Simulation summary

With r2SCANh, we obtain for L12 LaPd3 (space group Pm-3m, cubic) a formation energy per atom of -0.91 eV/atom. Calculations on triclinic Pt5Cu6 (space group P1, triclinic) with r2SCAN yield a computed bandgap energy of 0.00 eV. With HSE06, we obtain for rhombohedral Ra2CaC6O6N6 (space group R-3, rhombohedral) a computed Eg^dir of 6.11 eV, a bandgap calculated with spin–orbit coupling (SOC) of 6.06 eV and a computed min. direct gap (incl. SOC) of 6.11 eV. With r2SCAN, we obtain for hexagonal Mg3BN3 (space group P6_3/m, hexagonal) (at 300 K) a median free path of the heat carriers of 45 nm, a v_median of heat-carrying phonons of 5.6 km/s and a median relaxation time τ of the heat carriers of 8.8 ps. With TASK, we obtain for a sheet of ZrSe2 (space group P63mc) (3 layers) a harmonic average of the effective mass of holes over crystal directions of 0.228 m0. Calculations on rhombohedral BaAg2In (space group R-3m, rhombohedral) with r2SCAN yield a formation energy per atom of -0.32 eV/atom. Calculations on orthorhombic La6Ni3Sn14 (space group Pmm2, orthorhombic) with r2SCAN yield a ⟨V_Bader⟩(La) of 23.8 Å^3, a ⟨V_Bader⟩(Ni) of 16.4 Å^3 and a ⟨V_Bader⟩(Sn) of 28.6 Å^3. With HSE06, we obtain for tetragonal Sc2AlN3 (space group I4/mmm, tetragonal) a compression modulus of 223 GPa. Calculations on a Sb-on-La antisite defect (Sb_La) in rhombohedral Ba2LaSbO6 (space group R-3, rhombohedral) with HSE06 yield a trap level Et − Ev (2+/0) of 2.91 eV, a trap depth Ec − Et (2+/0) of 2.94 eV, a trap level Et − Ev (0/2-) of 4.24 eV, a trap depth Ec − Et (0/2-) of 1.61 eV, a trap level Et − Ev (2-/4-) of 4.32 eV and a trap depth Ec − Et (2-/4-) of 1.54 eV. Calculations on orthorhombic YAsS3 (space group Ama2, orthorhombic) with r2SCAN and r2SCAN+rVV10 (remark: signs depend on the cell's orientation) yield a purely electronic Pockels coefficient r42 of 1.11 pm/V, a purely electronic Pockels coefficient r23 of 1.09 pm/V, a purely electronic Pockels coefficient r33 of 1.22 pm/V, a purely electronic Pockels coefficient r51 of 0.75 pm/V and a purely electronic Pockels coefficient r13 of 0.78 pm/V. With r2SCAN with HSE06 band edges, we obtain for a Sr-on-Cs substitution (Sr_Cs) in trigonal Cs2HfF6 (space group P-3m1, trigonal) (remark: further charges may be stable) a zero-phonon line for hole capture in charge state 0 of 7.47 eV, a Franck–Condon shift for hole capture at charge 0 of 1.76 eV, an average vibrational quantum for hole capture by a center of charge 0 of 44 meV, a classical barrier height Eb for nonradiative h⁺ capture at q = 0 of 4.63 eV, a PL peak position for radiative hole capture by the 0 charge state of 5.71 eV and a free-to-bound emission linewidth at room temperature (hole capture in charge state 0) of 0.79 eV. Calculations on monoclinic Rh3Pt6ZnCd2 (space group C2/m, monoclinic) with HSEsol yield an electronic DOS in a window of about ±0.4 eV centered on the Fermi energy of 0.571 states/eV per atom and a mixing energy relative to RhPt2Zn and RhPt2Cd in the Cmmm structure of 6.497 meV atom⁻¹. Calculations on Cs2ZnTeS (space group P21/m) with r2SCAN+rVV10 yield an energy spacing of the two uppermost valence bands of 0.02 eV. Calculations on triclinic BaBiSnF7 (space group P-1, triclinic) with r2SCAN yield a density of 5.95 g/cm3, an energy above the lowest-energy combination of other phases of 30 meV atom⁻¹ and a crystal binding energy relative to isolated atoms of 4.39 eV/atom. With r2SCAN, we obtain for tetragonal Ta5Mo11 (space group P4/mmm, tetragonal) a magnetic moment per atom of 0.00 Bohr magnetons per atom. Calculations on monoclinic RbAgCrTe3 (space group P2_1/m, monoclinic) with r2SCAN+rVV10 yield a silver 4d density of states at the Fermi energy per eV per silver atom of 0.098, a chromium 3d density of states at the Fermi energy per eV per chromium atom of 0.20, a tellurium 5s density of states at the Fermi energy per eV per tellurium atom of 0.007 and a tellurium 5p density of states at the Fermi energy per eV per tellurium atom of 0.42.